DFT results

NaMoTeO₆ (P3̄1c)
functional: r2SCAN
magnetic moment: 0.00 Bohr magnetons per atom

Zr2TiVS8 (P-3m1), at 1 GPa
functional: SCAN
magnetic moment: 0.08 Bohr magnetons per atom